## rhombohedral Ni$_5$Sb(PO$_4$)$_6$ (space group No. 146)
HSE06 results
sizes of the largest moments within atomic spheres (Ni): 1.86 μB
sizes of the largest moments within atomic spheres (O): 0.31 μB

## monoclinic Ba$_3$LaAl$_2$O$_8$ (space group No. 13)
HSE06 results
sizes of the largest moments within atomic spheres (O): 0.42 μB

## triclinic strontium pyroborate (Sr$_2$B$_2$O$_5$) (space group No. 2)
r2SCAN results
distance to the next valence band: 0.05 eV

## K2Na2MgZn3P4 (space group Fmm2), +3% uniaxial strain along [100], other dimensions held
HSE06 results
lowest optical phonon at the zone centre (negative if imaginary): 89.86 cm⁻¹

## Sn2Pt2S7Te (space group Cm), +1.8% shear strain between [001] and [010]
PET-MAD-S 1.6 (machine-learned potential) results
lowest optical phonon at the zone centre (negative if imaginary): 70.16 cm⁻¹

## spinel MnSc$_2$Se$_4$, T = 300 K
r2SCAN results
lattice thermal conductivity: 6.0 W/(m K)
isotopically pure lattice thermal conductivity: 6.1 W/(m K)
lattice thermal conductivity in 100 nm grains: 3.1 W/(m K)
lattice thermal diffusivity: 3.7 mm²/s
isochoric heat capacity: 1.60 MJ/(m³ K)
heat capacity weighted anharmonic linewidth percent of frequency: 1.3

## monoclinic Mg$_5$Pt$_3$ (space group No. 12)
r2SCAN results
mean Bader charge (Mg): 1.57 e
mean Bader charge (Pt): -2.61 e

## monoclinic KCrP$_2$S$_7$ (space group No. 5)
r2SCAN results
remark: without LO-TO splitting
highest zone-center phonon frequency: 597 cm⁻¹